First-principles data

1. Bi2MgO6 in No. 136, uniaxial strain ε = -1.5% along [110]: DFT-r2SCAN average lateral strain 0.191 %
2. PdPtNi2GeSi in P4mm, -0.8% uniaxial strain along [110]: DFT-r2SCAN average lateral strain 0.232 %
3. Co3Rh in No. 187, uniaxial strain ε = -0.5% along [0001]: DFT-PBEsol average lateral strain 0.115 %
4. B2Al2NP3 in P3m1, -1% uniaxial strain along [11-20]: DFT-r2SCAN average lateral strain 0.150 %